DFT results

hexagonal PtAg15 in P-6m2
functional: optPBE-vdW
volume of the conventional unit cell: 286.1 Å³
number of atoms in the cell: 16